Simulation summary

DFT-r2SCAN gives SrFeRuAs2 (I-4m2) a mean-field ordering temperature of 1170 K, a Weiss constant θ of -851 K, an energy span of the magnon dispersion of 274 meV and a max. magnon speed of 99 km s⁻¹.

DFT-r2SCAN gives the Ta6Mo5Mn (101) surface (Immm) (top layer a half layer of MoMn, then 2 Ta) a workfunction of 4.06 eV.